With SevenNet-0 (machine-learned potential), we obtain for Na5Ge2 (R-3m) a conventional cell volume (hexagonal axes) of 528.8 Å³ and a number of atoms in the cell of 21.